Simulation summary

Crystal; Symmetry; System; Theory; Remark; Calculated VBM–CBM gap [eV]; measured
Si(S0.111Se0.889)2; Ibam, No. 72; randomly mixed alloy; hybrid DFT (HSE06); -; 2.73; -
Ir-In compound Ir5In6; Immm, No. 71; -; DFT (r2SCAN); -; 0.00; -
polonium dioxide; Fm-3m, No. 225; -; PBE0; -; 3.29; -
tin vanadium selenide SnV4Se8; F-43m, No. 216; -; hybrid DFT (HSE06); -; 0.00; -
tantalum nitride Ta5N6; P63/mcm, No. 193; -; DFT-PBEsol; -; 0.00; -
yttrium scandium manganese silicide YScMn2Si2; P4mm, No. 99; -; DFT (r2SCAN); -; 0.00; -
C3H3N3S3; P-1, No. 2; -; hybrid DFT (HSE06); -; 3.00; -
copper indium diselenide; P3m1, No. 156; -; HLE17; -; 0.00; CuInSe2 (chalcopyrite, I-42d): band gap 1.05 eV
kesterite Ag2ZnGeS4; I-4; -; HSE06 with spin-orbit coupling; -; 2.15; Ag2ZnGeS4 (tetragonal, I-42m): band gap 2.5 eV
BaSr2AlO4F; I4/mcm, No. 140; (110) in-plane biaxial strain of -1.6%; DFT-PBEsol; -; 4.52; -
In2HfGeTe6; P3, No. 143; -; r2SCAN+rVV10; without spin-orbit coupling; 0.33; -
palladium zinc silicide Pd5Zn2Si; Pbam, No. 55; -; hybrid DFT (HSE06); -; 0.00; -